Calculated properties

[DFT-PBEsol] Cd2MnNbO6 (C2, #5) (remark: not the ground state): unit cell volume (20 atoms) = 230.4 Å³
[MACE-MPA-0 (machine-learned potential)] Fe2PtCoNi4 (P4/mmm): unit cell volume (Z = 1) = 95.21 Å³